| Crystal | Symmetry | Functional | Remark | Result |
|---|---|---|---|---|
| Ga2 Pd9 Sc1 | P4/mmm, #123 | DFT-r2SCAN | - | volume of the conventional unit cell 180.0 Å³; number of atoms in the cell 12; volume per atom 15.00 Å³ |
| Ag1 C2 Na1 | P4/mmm, #123 | HSEsol | - | unit-cell volume (4 atoms) 73.22 Å³ |
| B10 Ni1 Pa2 | Pbam, #55 | DFT-r2SCAN | - | volume of the unit cell (Z = 2) 250.1 Å³ |
| Cl5 O1 Rb2 W1 | I4mm, #107 | DFT-HSE06 | - | volume of the conventional unit cell 509.9 Å³; number of atoms in the cell 18 |
| Ba1 O6 Sn1 Sr1 Zr1 | P4$_2$/mmc, #131 | DFT-PBEsol | - | cell volume 280.9 Å³; number of formula units Z 2; volume per atom 14.05 Å³ |
| Re1 Sn1 Te4 | P2/m, #10 | optB88-vdW | - | volume of the unit cell 179.2 Å³; number of formula units Z 1 |
| Sn2AsTe | R3m | PET-MAD-S 1.6 (machine-learned potential) | - | cell volume (hexagonal axes, Z = 3) 351.8 Å³ |
| Nb1 S3 Se1 W1 | P1, #1 | GFN1-xTB (tight binding) | - | volume of the unit cell 100.3 Å³; number of formula units Z 1 |
| Co1 Pd3 | P6$_3$/mmc, #194 | DFT-r2SCAN | - | cell volume V (8 atoms) 114.0 Å³ |
| 18R-zinc sulfide | - | PET-MAD-S 1.6 (machine-learned potential) | - | unit cell volume (hexagonal axes) 705.2 Å³; number of formula units Z 18 |
| Bi1 Hf6 N2 | C222$_1$, #20 | DFT-r2SCAN | - | volume of the unit cell (Z = 4) 640.8 Å³ |
| Ga1 Pt2 S3 | Cm, #8 | DFT-PBEsol | - | volume of the unit cell (Z = 4) 451.2 Å³ |
| Co2 Ni1 Y3 | P4/mmm, #123 | DFT-PBEsol | - | conventional cell volume (Z = 1) 108.7 Å³ |
| AlSb | R-3m | DFT-PBE | doubtful: the k-mesh, or the interpolation on it, may be too coarse | cell volume (hexagonal axes, Z = 3) 138.8 Å³; volume per atom 23.13 Å³ |
| Hf1 Si2 Zr1 | Amm2, #38 | DFT-r2SCAN | - | volume of the conventional unit cell (8 atoms) 137.9 Å³; volume per atom 17.24 Å³ |
| Cu1 In2 Ti2 Zr1 | I4/mmm, #139 | DFT-r2SCAN | - | cell volume V (Z = 4) 440.1 Å³ |
| Co2Ni | P4/nmm | optB86b-vdW | - | unit cell volume 63.47 Å³; number of atoms in the cell 6 |
| Ca1 S1 Se1 Y1 | R3m, #160 | DFT-r2SCAN | - | cell volume (hexagonal axes) 279.2 Å³; number of atoms in the cell 12 |
| Co1 La8 Rh2 Ru1 | P2/m, #10 | DFT-r2SCAN | - | cell volume V (Z = 1) 385.0 Å³ |
| Al1 As4 Ca3 Ga1 | C2, #5 | DFT (LDA) | - | unit-cell volume 827.7 Å³; number of atoms in the cell 36 |
| YAg2Al3 | P6/mmm | DFT-r2SCAN | - | volume of the unit cell (Z = 1) 111.8 Å³ |
| TiTaNb2Ge2 | P4mm | DFT-PBEsol | - | volume of the conventional unit cell 99.94 Å³; number of formula units Z 1 |
| As2 Ca1 Cd2 | P$\bar{3}$m1, #164 | PET-MAD-S 1.6 (machine-learned potential) | - | volume of the unit cell (5 atoms) 121.1 Å³ |
| As5 Ga6 N1 | P31m, #157 | PW91 | - | conventional cell volume (12 atoms) 257.1 Å³ |
| Cd2Zn3Se5 | I-4m2 | DFT-HSE06 | - | unit cell volume 507.4 Å³; number of formula units Z 2 |
| Br3 Cu1 Fe1 I1 | P1, #1 | r2SCAN+U+rVV10 | - | unit cell volume (Z = 1) 178.6 Å³ |
| C2 Co1 Lu1 O6 | R$\bar{3}$, #148 | r2SCAN+U | - | conventional cell volume (hexagonal axes, 30 atoms) 321.6 Å³ |
| Cl1 Ga1 H4 Na2 O4 | P4/nmm, #129 | MACE-MPA-0+D3(BJ) (machine-learned potential) | - | unit cell volume (24 atoms) 290.8 Å³ |
| TcOCl2·2H2O | C2/m | r2SCAN+rVV10 | - | conventional cell volume 249.6 Å³; number of formula units Z 2 |
| Al7 Cu2 Nb2 Ta1 | Cm, #8 | vdW-DF3-opt1 | - | unit cell volume 366.3 Å³; number of atoms in the cell 24; volume per atom 15.26 Å³ |
| F3 Ni1 O9 V5 | Cm, #8 | PBE+U | - | unit cell volume (Z = 2) 395.6 Å³ |
| CuAg3Cd2Ge2S2Te6 | P1 | DFT-PBEsol | - | volume of the conventional unit cell 443.4 Å³; number of formula units Z 1 |